Computed values

Crystal; Symmetry; Method; Result
antiperovskite rubidium auride oxide; Pm-3m; r²SCAN+rVV10; "unit-cell volume 161.9 Å³; number of formula units Z 1"
MgNa2SiSe4; I-42m; HSE06; conventional cell volume (16 atoms) 439.3 Å³
MnCo4P; Cmcm; r2SCAN; "unit cell volume 267.8 Å³; number of formula units Z 4; volume per atom 11.16 Å³"
Mg(HSeO3)2·4H2O; C2/c; r²SCAN+rVV10; cell volume (92 atoms) 942.1 Å³
cadmium sulfide; P63mc; SevenNet-l3i5 (machine-learned potential); volume of the unit cell (Z = 4) 209.8 Å³
pyrite-type MgSe2; Pa-3; r²SCAN+rVV10; volume of the conventional unit cell (Z = 4) 267.0 Å³
B2 AuMg; Pm-3m; PBE; cell volume V (2 atoms) 36.04 Å³
Nb2Ga3; Cmcm; PBEsol; "unit cell volume (Z = 4) 319.7 Å³; volume per atom 15.99 Å³"
AgHg2GaSe4; I-42m; vdW-DF3-opt1; unit cell volume (16 atoms) 430.9 Å³
BaLa6O4(PO4)4; P-1; HSE06; "unit cell volume 447.6 Å³; number of formula units Z 1"
CsRbTeF6; P3; r²SCAN+SOC; "cell volume V 169.1 Å³; number of formula units Z 1"
Sr2Ag4InSn3; P-4m2; r2SCAN; "volume of the unit cell 253.5 Å³; number of atoms in the cell 10; volume per atom 25.35 Å³"